crystal, space group, functional, result
W2TeSe3, Pm, r²SCAN+rVV10, absorption of a small sphere in water (400 to 700 nm) 7.1 μm²/μm³; absorption of a small sphere in water (700 to 1350 nm) 3.6 μm²/μm³
Ag₃Zn₈, "C2/m, no. 12", WC, density of states within about 0.4 eV of the Fermi level 0.231 states/eV per atom